Simulation summary

According to DFT-r2SCAN, IrCuF6 (space group P-1, no. 2) has a mean electron mass of 4.90 m_e.
According to DFT-r2SCAN, the 193Ir Mössbauer spectrum of Ni2IrZnB (space group P4/mmm) has an isomer shift against Ir metal (Ir) of -0.50 mm/s.
At the DFT-r2SCAN level, PtIr2Rh3 (space group P4/mmm, no. 123) shows an interband ε2 (0.5 eV) of 222, an interband ε2 (0.75 eV) of 97, an interband ε2 (1 eV) of 63, an interband ε2 (1.25 eV) of 49, an interband ε2 (1.5 eV) of 43 and an interband ε2 (2 eV) of 33.
At the r2SCAN+rVV10 level, C17H16N2S3 (space group P-1, no. 2) shows a mean Bader basin volume (C) of 10.6 Å³, a mean Bader basin volume (H) of 6.6 Å³, a mean Bader basin volume (N) of 10.9 Å³ and a mean Bader basin volume (S) of 27.2 Å³.
According to r2SCAN+rVV10 with HSE06 band edges, a cubic Li3NbO4 (100)/cubic CaSe (100) stack has a valence offset (film less substrate) of -2.97 eV and a conduction offset (film less substrate) of -0.33 eV.
According to DFT-r2SCAN, SnZnCa (space group P63mc, no. 186) has a mean interband ε2 from 800 to 2500 nm of 6.3.
At the r2SCAN+rVV10 level, ScKGeBr6 (space group P-31c, no. 163) shows an electron density of states mass of 29 m_e, an effective density of conduction states at 300 K of 3.9e+21 per cm³, a distance to the next conduction band of 0.00 eV, a hole mass of 8.9 m_e, a hole density of states mass of 15 m_e and an effective density of valence states at 300 K of 1.5e+21 per cm³.
According to r2SCAN + spin-orbit coupling, p-type carriers in cubic cesium strontium chloride has a Seebeck coefficient at 600 K (doping 1e+18 per cm³) of 815 μV/K, a Seebeck coefficient at 600 K (doping 1e+19 per cm³) of 616 μV/K, a Seebeck coefficient at 600 K (doping 1e+20 per cm³) of 418 μV/K and a Seebeck coefficient at 600 K (doping 1e+21 per cm³) of 221 μV/K.
At the r2SCAN+U level, K4MnMo3O12 (space group P-1) shows a volume of 17.7 Å³/atom.
According to r2SCAN+rVV10, Mg3Si2O9H4 (space group P31m, no. 157) has a rms displacement along one axis at 0 K (Mg) of 0.050 Å, a rms displacement along one axis at 0 K (H) of 0.144 Å, a rms displacement along one axis at 0 K (Si) of 0.041 Å and a rms displacement along one axis at 0 K (O) of 0.056 Å.
At the DFT-r2SCAN level, Cu4Al (space group P213) (at 300 K) (remark: metallic, and in good metals electrons carry most of the heat; the lattice part leaves out scattering by electrons, so may be too high) shows an electronic thermal conductivity by Wiedemann Franz at 300 K of 43 W/(m K), a lattice thermal conductivity of 2.0 W/(m K), an isotopically pure lattice thermal conductivity of 2.0 W/(m K), a lattice thermal conductivity in 100 nm grains of 1.6 W/(m K), a lattice thermal diffusivity of 0.64 mm²/s, an isochoric heat capacity of 3.14 MJ/(m³ K) and a heat capacity weighted anharmonic linewidth percent of frequency of 2.3.
According to DFT-HSE06, a defect pair of oxygen replacing fluorine and oxygen replacing fluorine in fluorite calcium fluoride has a binding energy (positive if they attract) (Fermi level at mid-gap) of 0.54 eV, a binding energy (positive if they attract) (Fermi level at the conduction band's bottom) of -0.67 eV and a binding energy (positive if they attract) (between neutral defects) of 1.61 eV.
According to DFT-r2SCAN, ScLaS2 (space group R3m, no. 160) has a quadrupole coupling size (Sc) of 2.80 MHz and a highest NQR line (Sc) of 0.601 MHz.
According to DFT-r2SCAN, AlNiMnTi (space group F-43m, no. 216) (at 300 K) has a lattice thermal conductivity of 39 W/(m K), an isotopically pure lattice thermal conductivity of 46 W/(m K), a lattice thermal conductivity in 100 nm grains of 24 W/(m K), a lattice thermal diffusivity of 13 mm²/s, an isochoric heat capacity of 2.92 MJ/(m³ K) and a heat capacity weighted anharmonic linewidth percent of frequency of 0.26.
According to DFT-r2SCAN, CoTcHf2(110) (space group Fm-3m, no. 225) has a surface energy of 2.48 J/m2.
At the GAM level, PtV3N (space group Pm-3m, no. 221) (remark: without LO-TO splitting) shows a top optical phonon of 663 cm-1.